{"formula": "CdMg4S8Zn3", "sg": "P1, #1", "xc": "r²SCAN", "cell volume [Å³]": 348.1, "number of formula units Z": 1}
{"formula": "N2TaW", "sg": "Imm2, #44", "xc": "PET-OMat-S (machine-learned potential)", "cell volume (8 atoms) [Å³]": 85.48, "volume per atom [Å³]": 10.69}
{"formula": "AsIn8P7", "sg": "Pm, #6", "xc": "r²SCAN+rVV10", "cell volume [Å³]": 412.6, "number of formula units Z": 1}
{"formula": "Co2IrPt", "sg": "R-3m, #166", "xc": "GGA-PBEsol", "cell volume (hexagonal axes) [Å³]": 153.3, "number of atoms in the cell": 12}
{"formula": "ordered Mg0.5Zn0.5O", "sg": "Pmn21, #31", "xc": "DFT-LDA", "cell volume [Å³]": 97.05, "number of atoms in the cell": 8}
{"formula": "NiGe", "sg": "F-43m", "xc": "GGA-PBE", "cell volume (Z = 4) [Å³]": 151.4, "volume per atom [Å³]": 18.93}
{"formula": "IrPdGe", "sg": "P-62m", "xc": "GGA-PBE", "cell volume (Z = 3) [Å³]": 139.0}
{"formula": "NpHfC2", "sg": "R-3m", "xc": "r²SCAN", "cell volume (hexagonal axes) [Å³]": 168.4, "number of atoms in the cell": 12, "volume per atom [Å³]": 14.03}